[r2SCAN + spin-orbit coupling] cubic Au3NbTe4 (space group P-43m, No. 215), conduction-band electrons (remark: The undoped crystal's own electrons and holes change the coefficient by 10 μV/K or more up to 10¹⁸ per cm³ at 900 K, and the second set's often at heavier doping and lower temperature too. Those values hang on the gap, and on giving electrons and holes the same relaxation time. r2SCAN usually makes a gap too narrow. HSE06 gives these bands a gap of 1.46 eV): (S²σ/τ)_max at room temperature = 33 ×10¹⁰ W/(m K² s), (S²σ/τ)_max at T = 600 K = 43 ×10¹⁰ W/(m K² s), (S²σ/τ)_max at T = 900 K = 46 ×10¹⁰ W/(m K² s)
[DFT (r2SCAN)] trigonal Ca2Ag6In (space group P-3m1, No. 164): Ca 3d PDOS at E_F (states/eV/Ca atom) = 0.49, Ag 4d PDOS at E_F (states/eV/Ag atom) = 0.042, In 5s PDOS at E_F (states/eV/In atom) = 0.086, In 5p PDOS at E_F (states/eV/In atom) = 0.50
[r2SCAN+rVV10] orthorhombic Fr2ZrS3 (space group Cmcm, No. 63): electron m* (∥ c) = 0.33 m_0, electron effective mass along a = 5.6 m_0, electron mass parallel to the b-axis = 10 m_0
[hybrid DFT (HSE06)] orthorhombic NaUO3 (space group Pnma, No. 62): calculated smallest direct gap = 3.78 eV
[DFT (r2SCAN)] LiCa2IO6 (space group P21/c): magnitude of the Ca quadrupole coupling constant = 2.23 MHz, highest Ca NQR frequency = 0.473 MHz, electric field gradient V_zz at I = 0.60 ×10²¹ V/m², I quadrupolar asymmetry parameter η_Q = 0.89, magnitude of the I quadrupole coupling constant = 10.0 MHz, highest I NQR frequency = 2.70 MHz
[DFT (r2SCAN)] tetragonal Ca6Al7O16F (space group I-42d, No. 122), (310) surface plane: surface energy γ = 1.24 J/m^2
[DFT (r2SCAN)] monoclinic Hf15AgGe16 (space group Cm, No. 8): density ρ = 11.22 g/cm^3, decomposition energy ΔE_d (compound minus competing phases) = 60 meV/atom, cohesive energy = 5.60 eV/atom, DOS(E_F) = 0.28 per eV per atom
[r2SCAN+rVV10] monoclinic CaGa2I8 (space group C2/m, No. 12): average Bader charge of Ca = 1.52 e, average Bader charge of Ga = 1.05 e, average Bader charge of I = -0.45 e
[DFT (r2SCAN)] trigonal Ba2CaO3 (space group P-3m1, No. 164): ε(0) = 35.3
[DFT (r2SCAN)] tetragonal Mg3Rh4Ge (space group P4/mmm, No. 123): shear modulus = 82.9 GPa, Young's modulus of elasticity = 210 GPa, Poisson's ratio (μ) = 0.27, density ρ = 8.12 g/cm^3, K = 152 GPa, A_U = 0.02
[DFT (r2SCAN)] hexagonal TaNi6Zn (space group P-6m2, No. 187): elastic modulus c11 = 341 GPa, elastic modulus c12 = 170 GPa, elastic modulus c13 = 140 GPa, elastic modulus c33 = 388 GPa, elastic modulus c44 = 61.9 GPa
[DFT (r2SCAN)] orthorhombic YReB4 (space group Pbam, No. 55), (211) surface plane: WF = 4.12 eV